First-principles data

We ran r²SCAN on CsNaCuSe$_{3}$ in P-62m, No. 189 and found that its theoretical density is 3.86 g cm⁻³, its ΔE vs. competing phases is 186 meV/atom, its cohesive energy is 2.84 eV/atom and its DOS at the Fermi level is 0.08 per eV per atom.
When TlMnRhSe$_{3}$ in R3m, No. 160 is calculated with r²SCAN, the cell volume per atom is 23.5 Å³ per atom.
When La$_{4}$SbP$_{3}$ in Pm-3m, No. 221 is calculated with PET-OMAD-S (machine-learned potential), the cell volume per atom is 28.8 Å³ per atom.
When thortveitite-type cadmium pyroarsenate in C2/m, No. 12 is calculated with r²SCAN, the theoretical density is 5.34 g cm⁻³, the ΔE vs. competing phases is 7 meV/atom and the cohesive energy is 3.94 eV/atom.
When lithium cyanate in R3m, No. 160 is calculated with HSE06, the calculated E$_{gap}$ is 6.28 eV.
As measured, Li2S (Fm-3m) has a density of 1.66 g/cm³ and a cohesive energy of 3.59 eV per atom (heats of formation). We ran PBE on lithium sulfide in Pnma, No. 62 and found that its theoretical density is 1.76 g cm⁻³, its ΔE vs. competing phases is 56 meV/atom and its cohesive energy is 3.39 eV/atom.
We ran LDA on Hf$_{2}$CN in P4/mmm, No. 123 and found that its second-order elastic constant C$_{13}$ is 114.1 GPa, its second-order elastic constant C$_{33}$ is 634.0 GPa, its second-order elastic constant C$_{44}$ is 186.1 GPa, its Poisson's ratio (Hill) is 0.204, its v$_{L}$ (polycrystal) is 6.443 km s⁻¹ and its shear sound speed (polycrystalline) is 3.929 km s⁻¹.
We ran TASK on HfSiC2 in P3m1 (-0.8% biaxial strain in the (0001) plane) and found that its effective mass of electrons is 0.34 m0.